Cs$_{3}$AuO (caesium auride oxide) in R$\bar{3}$, no. 148; r²SCAN+rVV10; unit cell volume (hexagonal axes) 1105 Å³; number of atoms in the cell 30
Ni$_{2}$Al$_{5}$Se$_{2}$ in R$\bar{3}$m, no. 166; r2SCAN; volume of the conventional unit cell (hexagonal axes, 27 atoms) 500.3 Å³; volume per atom 18.53 Å³
Y$_{4}$SnSiS$_{2}$ in I$\bar{4}$m2, no. 119; PET-OMAD-S (machine-learned potential); cell volume V 378.1 Å³; number of atoms in the cell 16; volume per atom 23.63 Å³
Pb (metallic lead) in Fm$\bar{3}$m, no. 225; r²SCAN, at 300 K with vibrations; cell volume 128.2 Å³; number of atoms in the cell 4
Heusler Fe$_{2}$MnSi; BLYP; unit cell volume (16 atoms) 181.9 Å³
Ba$_{2}$CuZn in P6$_{3}$/mmc, no. 194; r2SCAN; cell volume V (8 atoms) 301.6 Å³
elpasolite Rb$_{2}$NaNiF$_{6}$; PBE+U; unit cell volume (Z = 4) 620.0 Å³
Tl$_{3}$AsSe$_{3}$ (thallium arsenic selenide) in R3m, no. 160; TPSS; cell volume V (hexagonal axes, Z = 3) 620.2 Å³
Ni$_{7}$PtSn$_{8}$ in P$\bar{3}$m1, no. 164; vdW-DF; unit cell volume 302.8 Å³; number of formula units Z 1
Ba$_{2}$LaNbO$_{6}$ in P4/mmm, no. 123; SCAN; unit-cell volume (10 atoms) 167.1 Å³
Ir2PdCd3 in Cmmm; r2SCAN; cell volume V 198.9 Å³; number of formula units Z 2
Y$_{3}$GaC in Pm$\bar{3}$m, no. 221; r²SCAN+rVV10; conventional cell volume (5 atoms) 113.5 Å³
Mn$_{2}$Co$_{3}$Ga in Cmmm, no. 65; r2SCAN; unit-cell volume (12 atoms) 137.8 Å³
Sn$_{2}$SSe$_{3}$ in P3m1, no. 156; PBE+D3(BJ); unit cell volume (6 atoms) 148.1 Å³
K2MgCdAs2 in P-4m2; r²SCAN+rVV10; cell volume V 159.5 Å³; number of formula units Z 1; volume per atom 26.59 Å³
moschelite (HgI) in I4/mmm; SevenNet-0+D3(BJ) (machine-learned potential); volume of the conventional unit cell (8 atoms) 281.2 Å³
CsK$_{2}$Br$_{3}$ in I4/mmm, no. 139; HSEsol; cell volume V 477.1 Å³; number of formula units Z 2
PbGe$_{2}$Si$_{5}$ in Pmm2, no. 25; HSE06; unit cell volume 182.3 Å³; number of formula units Z 1
YCd$_{4}$O(BO$_{3}$)$_{3}$ in Cm, no. 8; HSE06; conventional cell volume 429.8 Å³; number of formula units Z 2; volume per atom 11.94 Å³
Sc$_{3}$Au$_{2}$Ga$_{4}$ in C2/m, no. 12; PBEsol; unit cell volume 320.8 Å³; number of formula units Z 2
Sr$_{2}$Mg$_{2}$SeS$_{3}$ in Pmm2, no. 25; r2SCAN; volume of the unit cell 192.6 Å³; number of formula units Z 1
Ni$_{6}$SiGe in P4/mmm, no. 123; OFR2; unit cell volume (8 atoms) 85.20 Å³; volume per atom 10.65 Å³
TaNbO$_{5}$ in I4mm, no. 107; CHGNet 0.3.0 (machine-learned potential); cell volume (14 atoms) 271.5 Å³
ideal β-cristobalite GeO2 in Fd-3m; rigid-ion Morse (force field); unit-cell volume 499.2 Å³; number of atoms in the cell 24
YBi$_{3}$O$_{2}$S$_{4}$ in Cm, no. 8; PBEsol; cell volume 411.0 Å³; number of atoms in the cell 20
CdSc$_{2}$O$_{4}$ in Fd$\bar{3}$m, no. 227; r²SCAN+rVV10; unit cell volume (Z = 8) 722.4 Å³
Lu2ZrInO in P4/mmm, #123; mBEEF; conventional cell volume (Z = 1) 97.85 Å³; volume per atom 19.57 Å³
In$_{3}$TaS$_{2}$ in R3m, no. 160; r²SCAN+rVV10; cell volume V (hexagonal axes, Z = 3) 400.5 Å³
Cs$_{9}$K$_{3}$Fe$_{2}$W$_{4}$O$_{24}$ in P$\bar{3}$m1, no. 164; r²SCAN+U; unit cell volume 898.4 Å³; number of formula units Z 1; volume per atom 21.39 Å³
MgScZr in P4/nmm, no. 129; HISS; conventional cell volume (6 atoms) 142.7 Å³
Tl$_{3}$NbSe$_{4}$ in I$\bar{4}$3m, no. 217; revPBE; cell volume (16 atoms) 546.3 Å³
CoAl (cobalt monoaluminide) in R$\bar{3}$m, no. 166; PBE; unit cell volume (hexagonal axes, 6 atoms) 69.99 Å³